Simulation summary

We ran r²SCAN+rVV10 on Ag1 Cs1 I4 Tl2 (space group Cmcm, no. 63) and found that its energy above hull is 33 meV/atom, its cohesive energy is 2.67 eV/atom, its density is 5.61 g/cm³ and its formation energy with spin-orbit coupling is -0.811 eV/atom.
When Hf2ZrCo2Si3 (space group Cmcm) is calculated with DFT-r2SCAN, the electrons per atom (filled shells, Si 3p) is 3.0 and the band centre from the Fermi level (filled shells, Si 3p) is -3.61 eV.
When p-type transport in Al1 Bi1 S3 (space group P21/c, no. 14) is calculated with r²SCAN+SOC, the Seebeck coefficient at 900 K (doping 1e+18 per cm³) is 770 μV/K, the Seebeck coefficient at 900 K (doping 1e+19 per cm³) is 572 μV/K, the Seebeck coefficient at 900 K (doping 1e+20 per cm³) is 374 μV/K and the Seebeck coefficient at 900 K (doping 1e+21 per cm³) is 185 μV/K.
We ran DFT-HSE06 on Cl5 Na1 Np1 Rb1 (space group C2/c, no. 15) and found that its theoretical band gap is 3.69 eV.
We ran DFT-r2SCAN on orthorhombic perovskite YGaO3 and found that its volume is 11.0 Å³/atom.
We ran r²SCAN+rVV10 on C4H8O2S2 (space group P21/c, no. 14) and found that its nearest neighbours (C–H) is 1.09 Å and its nearest neighbours (O–S) is 1.51 Å.
We ran DFT-HSE06 on the (10-11) surface of TiMo4 (space group R-3m) (11.0 Å film) and found that its theoretical band gap is 0.00 eV.
When Ga1 Mg3 Pd4(101) (space group I4/mmm, no. 139) (terminated by a half layer of Pd over Ga and, on the other side, terminated by a half layer of Pd over Mg, Pd and Mg) is calculated with DFT-r2SCAN, the mean surface energy is 1.36 J/m² and the mean tensile surface stress averaged over directions is 1.3 N/m.